Q: What does DFT (r2SCAN) give for Ti2WSi6 (C222)?
A: The electric field gradient Vzz at Ti is -1.95 ×10²¹ V/m², the ηQ(Ti) is 0.76, the abs(CQ) for Ti is 11.6 MHz, the highest-frequency Ti NQR line is 2.34 MHz, the electric field gradient Vzz at W is 5.69 ×10²¹ V/m² and the ηQ(W) is 0.07.

Q: What does r2SCAN+rVV10 give for C16H15N3O2S (P-1)?
A: The electric field gradient Vzz at S is 2.98 ×10²¹ V/m², the ηQ(S) is 0.10, the abs(CQ) for S is 5.00 MHz and the highest-frequency S NQR line is 2.50 MHz.

Q: What does DFT (r2SCAN) give for SrSc5In3 (P63/mcm)?
A: The electric field gradient Vzz at Sr is 5.11 ×10²¹ V/m², the ηQ(Sr) is 0.00, the abs(CQ) for Sr is 37.7 MHz, the highest-frequency Sr NQR line is 6.28 MHz, the electric field gradient Vzz at In is -5.80 ×10²¹ V/m² and the ηQ(In) is 0.59.

Q: What does r2SCAN+rVV10 give for BaNiBiAs (P4/nmm)?
A: The electric field gradient Vzz at Ba is -4.82 ×10²¹ V/m², the ηQ(Ba) is 0.00, the abs(CQ) for Ba is 27.5 MHz, the highest-frequency Ba NQR line is 13.8 MHz, the electric field gradient Vzz at Ni is -0.69 ×10²¹ V/m² and the ηQ(Ni) is 0.00.

Q: What does DFT (r2SCAN) give for Mg3PtAl3Si2 (P-62m)?
A: The electric field gradient Vzz at Mg is -0.80 ×10²¹ V/m², the ηQ(Mg) is 0.15, the abs(CQ) for Mg is 3.84 MHz, the highest-frequency Mg NQR line is 1.15 MHz, the electric field gradient Vzz at Al is 1.05 ×10²¹ V/m² and the ηQ(Al) is 0.42.

Q: What does r2SCAN+rVV10 give for K2CdZrSe4 (P2/m)?
A: The electric field gradient Vzz at Cd is 8.28 ×10²¹ V/m², the ηQ(Cd) is 0.05, the electric field gradient Vzz at Zr is -2.94 ×10²¹ V/m², the ηQ(Zr) is 0.12, the abs(CQ) for Zr is 12.5 MHz and the highest-frequency Zr NQR line is 3.74 MHz.

Q: What does DFT (r2SCAN) give for NaEuPd4 (F-43m)?
A: The electric field gradient Vzz at Na is 0.00 ×10²¹ V/m², the electric field gradient Vzz at Eu is 0.00 ×10²¹ V/m², the electric field gradient Vzz at Pd is -9.15 ×10²¹ V/m², the ηQ(Pd) is 0.00, the abs(CQ) for Pd is 146 MHz and the highest-frequency Pd NQR line is 43.8 MHz.

Task: estimate the r2SCAN+rVV10 result for Ba2RuCuN (P4/mmm).
Answer: electric field gradient Vzz at N -5.71 ×10²¹ V/m², ηQ(N) 0.00, abs(CQ) for N 2.82 MHz and highest-frequency N NQR line 2.12 MHz

Q: What does DFT (r2SCAN) give for Ti2NbFe9 (R-3m)?
A: The electric field gradient Vzz at Ti is 0.67 ×10²¹ V/m², the ηQ(Ti) is 0.00, the abs(CQ) for Ti is 3.98 MHz, the highest-frequency Ti NQR line is 0.853 MHz, the electric field gradient Vzz at Nb is 8.90 ×10²¹ V/m² and the ηQ(Nb) is 0.00.

Q: What does r2SCAN+U give for CaCuAs2O7 (P21/c)?
A: The electric field gradient Vzz at Ca is 2.84 ×10²¹ V/m², the ηQ(Ca) is 0.91, the abs(CQ) for Ca is 2.80 MHz, the highest-frequency Ca NQR line is 0.546 MHz, the electric field gradient Vzz at Cu is -18.2 ×10²¹ V/m² and the ηQ(Cu) is 0.33.

Q: What does r2SCAN+U+rVV10 give for Rb3Hg2NiCl9 (P-3m1)?
A: The electric field gradient Vzz at Ni is 0.072 ×10²¹ V/m², the abs(CQ) for Ni is 0.281 MHz and the highest-frequency Ni NQR line is 0.162 MHz.

Q: What does DFT (r2SCAN) give for Sc4AuC2As (P-6m2)?
A: The electric field gradient Vzz at C is 0.48 ×10²¹ V/m², the ηQ(C) is 0.00, the electric field gradient Vzz at As is -13.3 ×10²¹ V/m², the ηQ(As) is 0.00, the abs(CQ) for As is 100 MHz and the highest-frequency As NQR line is 50.1 MHz.

Q: What does r2SCAN+U give for NaLi2PuCl8 (P-1)?
A: The electric field gradient Vzz at Na is -1.53 ×10²¹ V/m², the ηQ(Na) is 0.23, the abs(CQ) for Na is 3.84 MHz, the highest-frequency Na NQR line is 1.93 MHz, the electric field gradient Vzz at Li is 0.125 ×10²¹ V/m² and the ηQ(Li) is 0.89.

Q: What does r2SCAN+U give for AcInPuO6 (P-31c)?
A: The electric field gradient Vzz at In is 3.03 ×10²¹ V/m², the ηQ(In) is 0.00, the abs(CQ) for In is 56.5 MHz, the highest-frequency In NQR line is 9.41 MHz, the electric field gradient Vzz at Ac is -15.5 ×10²¹ V/m² and the ηQ(Ac) is 0.00.

Q: What does r2SCAN+rVV10 give for K3NpV2Se6 (C2/m)?
A: The electric field gradient Vzz at V is 2.37 ×10²¹ V/m², the ηQ(V) is 0.16, the abs(CQ) for V is 2.98 MHz and the highest-frequency V NQR line is 0.636 MHz.

Q: What does r2SCAN+rVV10 give for C13H17FO2 (C2)?
A: The electric field gradient Vzz at F is 27.3 ×10²¹ V/m² and the ηQ(F) is 0.16.